{"formula": "HfS3", "sg": "Cmcm", "case": "Se on S's site, site 8g at 0.2 0.91 0.25", "xc": "r2SCAN+rVV10 with HSE06 band edges", "0–0 transition energy for hole capture starting from charge state -2 [eV]": 1.55, "structural relaxation energy after a defect of charge -2 captures a hole [eV]": 0.48, "mean phonon energy ħω for hole capture at q = -2 [meV]": 28, "lower bound on the Huang–Rhys factor S for hole capture in charge state -2": 17.2, "classical activation energy for non-radiative capture of a hole by the defect with charge -2 [eV]": 0.58, "Eem (radiative h⁺ capture, initial charge -2) [eV]": 1.06}
{"formula": "amorphous Al72Si18Ca10 oxide", "xc": "r2SCAN+rVV10", "remark": "a learned potential made the glass; this method failed its lab check; its conductivities tend to be low", "thermal conductivity at 300 K from Allen-Feldman theory [W/mK]": 1.23, "thermal diffusivity a (T = 300 K) [mm²/s]": 0.542}
{"formula": "trigonal Y2Zn6Ga intermetallic", "sg": "P-3m1", "xc": "PET-MAD-S 1.6 (machine-learned potential)", "lowest zone-center optical phonon frequency (negative if imaginary) [cm-1]": 89.63}
{"formula": "La6Al2O", "sg": "Fm-3m", "xc": "MACE-MPA-0 (machine-learned potential)", "remark": "without LO-TO splitting", "highest Γ-point phonon frequency [cm-1]": 240}
{"formula": "L21 Fe2TiGa", "case": "(110) slab, Fe2TiGa termination above Fe2TiGa", "xc": "r2SCAN", "μ_loc (topmost Fe atoms) [Bohr magnetons]": 2.67, "μ_loc (topmost Ti atoms) [Bohr magnetons]": 1.12}
{"formula": "monoclinic Sb2Se", "sg": "P21/m", "xc": "r2SCAN+rVV10", "reflectance at 450 nm [%]": 57, "reflectance at 550 nm [%]": 54, "reflectance at 633 nm [%]": 51, "reflectance at 650 nm [%]": 51}
{"formula": "tetragonal Y5RuCu4 intermetallic", "sg": "P4/mmm", "xc": "r2SCAN", "mean net atomic charge of Y from Bader analysis [e]": 1.51, "mean net atomic charge of Ru from Bader analysis [e]": -1.80, "mean net atomic charge of Cu from Bader analysis [e]": -1.44}
{"formula": "B1 YN", "case": "H in an interstitial position", "xc": "r2SCAN with HSE06 band edges", "(+/0) CTL above the VBM [eV]": 1.10, "donor ionization energy (+/0) [eV]": 0.00}